Simulation summary

Crystal, Symmetry, Method, Result
yttrium hafnium phosphide (Y3HfP4), "Cmmm, no. 65", r²SCAN, energy above the hull (EAH) 12 meV per atom; atomization energy per atom 5.78 eV atom⁻¹; density of states at the Fermi level 0.19 per eV per atom; bare electronic specific heat coefficient γ 3.68 mJ/(mol K²); density 5.53 g/cm^3; formation energy with SOC -1.750 eV atom⁻¹
Y3O, P6322, r²SCAN, energy above the hull (EAH) 94 meV per atom; atomization energy per atom 5.32 eV atom⁻¹; density of states at the Fermi level 0.86 per eV per atom; bare electronic specific heat coefficient γ 8.12 mJ/(mol K²); density 5.02 g/cm^3
barium protactinium selenide (BaPa2Se5), "I4/mcm, no. 140", r2SCAN+rVV10, energy above the hull (EAH) 0.0 meV per atom; atomization energy per atom 5.57 eV atom⁻¹; density of states at the Fermi level 0.42 per eV per atom; bare electronic specific heat coefficient γ 7.84 mJ/(mol K²); density 7.69 g/cm^3; formation energy with SOC -1.897 eV atom⁻¹
lanthanum yttrium phosphide (LaY2P3), "Immm, no. 71", r²SCAN, energy above the hull (EAH) 27 meV per atom; atomization energy per atom 5.55 eV atom⁻¹; density of states at the Fermi level 0.06 per eV per atom; bare electronic specific heat coefficient γ 0.78 mJ/(mol K²); density 4.60 g/cm^3
intermetallic MgIr2Zn6, "R-3m, no. 166", r²SCAN, energy above the hull (EAH) 96 meV per atom; atomization energy per atom 2.97 eV atom⁻¹; density of states at the Fermi level 0.26 per eV per atom; bare electronic specific heat coefficient γ 5.58 mJ/(mol K²); density 10.61 g/cm^3; formation energy with SOC -0.210 eV atom⁻¹
La3Pd4Sn4, Immm, r²SCAN, energy above the hull (EAH) 84 meV per atom; atomization energy per atom 4.59 eV atom⁻¹; density of states at the Fermi level 0.62 per eV per atom; bare electronic specific heat coefficient γ 16.1 mJ/(mol K²); density 8.50 g/cm^3; formation energy with SOC -0.842 eV atom⁻¹
scandium gallium silicide (Sc5Ga2Si), "I4/mcm, no. 140", r²SCAN, energy above the hull (EAH) 49 meV per atom; atomization energy per atom 4.44 eV atom⁻¹; density of states at the Fermi level 0.81 per eV per atom; bare electronic specific heat coefficient γ 15.28 mJ/(mol K²); density 4.01 g/cm^3
MgCoSn, Pnma, r²SCAN, energy above the hull (EAH) 87 meV per atom; atomization energy per atom 3.28 eV atom⁻¹; density of states at the Fermi level 0.28 per eV per atom; bare electronic specific heat coefficient γ 2.01 mJ/(mol K²); density 6.00 g/cm^3; formation energy with SOC -0.044 eV atom⁻¹
intermetallic VAl13, "C2/m, no. 12", r²SCAN, energy above the hull (EAH) 68 meV per atom; atomization energy per atom 3.70 eV atom⁻¹; density of states at the Fermi level 0.38 per eV per atom; bare electronic specific heat coefficient γ 12.6 mJ/(mol K²); density 2.98 g/cm^3
LaMg4Ag, P-62m, r²SCAN, energy above the hull (EAH) 0.0 meV per atom; atomization energy per atom 2.46 eV atom⁻¹; density of states at the Fermi level 0.62 per eV per atom; bare electronic specific heat coefficient γ 8.82 mJ/(mol K²); density 3.90 g/cm^3
manganese cobalt germanide (MnCoGe), "P-62m, no. 189", r²SCAN, energy above the hull (EAH) 0.0 meV per atom; atomization energy per atom 4.18 eV atom⁻¹; density of states at the Fermi level 0.27 per eV per atom; bare electronic specific heat coefficient γ 1.89 mJ/(mol K²); density 7.86 g/cm^3
intermetallic CaMg2Pd2, "P4/mbm, no. 127", r²SCAN, energy above the hull (EAH) 71 meV per atom; atomization energy per atom 3.32 eV atom⁻¹; density of states at the Fermi level 0.38 per eV per atom; bare electronic specific heat coefficient γ 4.50 mJ/(mol K²); density 5.25 g/cm^3